compound & symmetry & method & result \\
\hline
Sr6In3Al & P21/m & r2SCAN & hull distance 68 meV atom⁻¹; cohesion energy 2.51 eV/atom; electronic density of states at the Fermi level N(E$_{F}$) 0.30 per eV per atom; Sommerfeld parameter γ from the bare DOS at E$_{F}$ 7.1 mJ/(mol K²); crystallographic density D$_{x}$ 4.17 g/cc \\
Mo2RhCu & Pmmm & r2SCAN & minimum optical phonon frequency ω$_{min}$ at the Γ point (imaginary modes negative) 116.4 1/cm; orientation-averaged linear thermal expansion coefficient α$_{L}$(300 K) 8.036 ppm/K; heat-capacity-weighted average of the mode Grüneisen parameters at 300 K 2.173; constant-pressure heat capacity (Cp) at 300 K 97.20 J/(mol K); S(298.15 K) 127.16 J/(mol K) \\
tetragonal Hf$_{2}$N$_{2}$O & I4/mmm & PBEsol & minimum optical phonon frequency ω$_{min}$ at the Γ point (imaginary modes negative) 170.7 1/cm; orientation-averaged linear thermal expansion coefficient α$_{L}$(300 K) 0.518 ppm/K; heat-capacity-weighted average of the mode Grüneisen parameters at 300 K 0.144; constant-pressure heat capacity (Cp) at 300 K 93.45 J/(mol K); S(298.15 K) 104.75 J/(mol K) \\
rhombohedral WRu$_{3}$C$_{4}$ & R3m & PBEsol+DMFT & Sommerfeld coefficient 8.504 mJ/(mol K²) \\